First-principles data

Formula, Space group, System, Theory, Remark, Conduction-band effective mass [m_0]
trigonal In4Al2P5As, P3m1, -1.6% biaxial strain in the (0001) plane, r²SCAN, doubtful, 0.12
cubic Ba2MnTeO6, Fm-3m, -, r2SCAN+U, -, 0.36